| crystal | symmetry | system | method | γ [mJ/(mol K²)] |
|---|---|---|---|---|
| NiV2Si2 | Immm | - | PBEsol+DMFT | 7.320 |
| Co2GaGe2 | P-3m1 | - | PBEsol+DMFT | 4.560 |
| HfSi2 (hafnium disilicide) | - | slab cut parallel to the (0001) plane, thickness ≈ 11 Å, V substituted for the outermost Hf | PBEsol+DMFT | 8.064 |
| Ag4PtPd4 | I4/mmm | uniaxial strain ε = +1% along [001] | PBEsol+DMFT | 10.008 |
| AlMn3Nb2 | Cmmm | - | PBEsol+DMFT | 56.556 |
| WVB4 | Pmmm | - | PBEsol+DMFT | 7.968 |
| PdScNS | P4/mmm | - | PBEsol+DMFT | 2.684 |
| SnIrNb6 | Pm-3 | - | PBEsol+DMFT | 24.760 |
| Nb3ScC2P2 | P3m1 | uniaxial strain ε = -0.5% along [1-100] | PBEsol+DMFT | 4.736 |
| Ti4CO5 | C2/m | - | PBEsol+DMFT | 12.13 |
| BaCu3O4 | Cmmm | +2% biaxial strain in the (010) plane | PBEsol+DMFT | 24.608 |
| ZnNi9Sb2 | I4/mmm | I4/mmm ordered phase, 67% dissimilar pairs | PBEsol+DMFT | 34.87 |
| B2 ruthenium aluminide (RuAl) | - | under +4.5% shear between [001] and [110] | PBEsol+DMFT | 4.552 |
| Ru2LaSiAs | I4mm | - | PBEsol+DMFT | 5.000 |
| Co4Ag | I4/m | ε_biax = -1.5% in the (001) plane | PBEsol+DMFT | 105.40 |
| D1a Ni4W | - | uniaxial strain ε = -2% along [100] | PBEsol+DMFT | 14.035 |
| CrW | - | slab cut parallel to the (001) plane, thickness ≈ 12 Å, Ta substituted for the outermost W | PBEsol+DMFT | 7.444 |
| AlNi2Pt | I-4m2 | - | PBEsol+DMFT | 15.640 |
| Al3Au2PtTiZrHf | Pm | - | PBEsol+DMFT | 8.874 |
| CuAgBr6 | R-3 | - | PBEsol+DMFT | 5.224 |
| CaRuNiGa2 | I-4m2 | - | PBEsol+DMFT | 3.145 |
| CoHf4P | P4/mcc | - | PBEsol+DMFT | 12.174 |
| NiV | P4/mmm | uniaxial strain ε = -0.5% along [001] | PBEsol+DMFT | 6.466 |
| RhLaGe | I41md | - | PBEsol+DMFT | 3.987 |